AgCu2AsS4 [I-42m], electrons by r²SCAN + spin-orbit coupling (remark: The undoped crystal's own electrons and holes change the coefficient by 10 μV/K or more up to 10¹⁸ per cm³ at 600 K and up to 10¹⁹ at 900 K, and the second set's often at heavier doping and lower temperature too. Those values hang on the gap, and on giving electrons and holes the same relaxation time. r2SCAN usually makes a gap too narrow. HSE06 gives these bands a gap of 1.21 eV) -> Seebeck coefficient at 600 K (doping 1e+18 per cm³) -306 μV/K, Seebeck coefficient at 600 K (doping 1e+19 per cm³) -321 μV/K, Seebeck coefficient at 600 K (doping 1e+20 per cm³) -186 μV/K, Seebeck coefficient at 600 K (doping 1e+21 per cm³) -82 μV/K
InSnSe3 [P-1, No. 2], free holes by HSE06 + spin-orbit coupling -> Seebeck coefficient at 600 K (doping 1e+18 per cm³) 4 μV/K, Seebeck coefficient at 600 K (doping 1e+19 per cm³) 4 μV/K, Seebeck coefficient at 600 K (doping 1e+20 per cm³) 4 μV/K, Seebeck coefficient at 600 K (doping 1e+21 per cm³) 7 μV/K
wadsleyite (Mg2SiO4) [Imma], holes by HSE06 + spin-orbit coupling -> Seebeck coefficient at 600 K (doping 1e+18 per cm³) 738 μV/K, Seebeck coefficient at 600 K (doping 1e+19 per cm³) 540 μV/K, Seebeck coefficient at 600 K (doping 1e+20 per cm³) 340 μV/K, Seebeck coefficient at 600 K (doping 1e+21 per cm³) 135 μV/K
pyrargyrite silver thioantimonite, free holes by HSE06 + spin-orbit coupling -> Seebeck coefficient at 600 K (doping 1e+18 per cm³) 498 μV/K, Seebeck coefficient at 600 K (doping 1e+19 per cm³) 303 μV/K, Seebeck coefficient at 600 K (doping 1e+20 per cm³) 129 μV/K
BaIn2As2 [P2/m, No. 10], n-type conduction by HSE06 + spin-orbit coupling -> Seebeck coefficient at 600 K (doping 1e+18 per cm³) -336 μV/K, Seebeck coefficient at 600 K (doping 1e+19 per cm³) -161 μV/K, Seebeck coefficient at 600 K (doping 1e+20 per cm³) -78 μV/K
YPSe2S2 [P-1], holes by r²SCAN + spin-orbit coupling -> Seebeck coefficient at 600 K (doping 1e+18 per cm³) 718 μV/K, Seebeck coefficient at 600 K (doping 1e+19 per cm³) 520 μV/K, Seebeck coefficient at 600 K (doping 1e+20 per cm³) 323 μV/K, Seebeck coefficient at 600 K (doping 1e+21 per cm³) 135 μV/K
Ba(H2PO2)2 [Ccce], electrons by HSE06 + spin-orbit coupling -> Seebeck coefficient at 600 K (doping 1e+18 per cm³) -555 μV/K, Seebeck coefficient at 600 K (doping 1e+19 per cm³) -358 μV/K, Seebeck coefficient at 600 K (doping 1e+20 per cm³) -175 μV/K, Seebeck coefficient at 600 K (doping 1e+21 per cm³) -74 μV/K
ZrAsO4 [Cm, No. 8], free holes by r²SCAN + spin-orbit coupling -> Seebeck coefficient at 600 K (doping 1e+18 per cm³) 783 μV/K, Seebeck coefficient at 600 K (doping 1e+19 per cm³) 585 μV/K, Seebeck coefficient at 600 K (doping 1e+20 per cm³) 387 μV/K, Seebeck coefficient at 600 K (doping 1e+21 per cm³) 189 μV/K